Simulation summary

| Compound | Space group | Case | Method | Calculated E_g [eV] |
|---|---|---|---|---|
| tetragonal Tl4SrV2O8 | I41/a | - | an optimally tuned hybrid with spin-orbit coupling | 3.87 |
| trigonal YScInN3 | P3m1 | - | GW (G₀W₀@PBE) | 1.99 |
| trigonal GaBNP | P3m1 | +2.4% biaxial strain in the (0001) plane | HSE06@PBE | 1.20 |
| hexagonal BaGaGe | P-6m2 | - | DFT (r2SCAN) | 0.00 |